DFT results

Cu2ScZn in Fm-3m, #225
functional: r²SCAN+D3(BJ)-ATM+SOC
cell volume (16 atoms): 227.0 Å³

CrB-type VB in Cmcm
functional: PBE
cell volume (8 atoms): 73.17 Å³

O3Te in Pnma, #62
functional: PBE
cell volume (Z = 4): 195.9 Å³

CuS8Sc4Y in R3m, #160
functional: r2SCAN
cell volume (hexagonal axes, 42 atoms): 917.3 Å³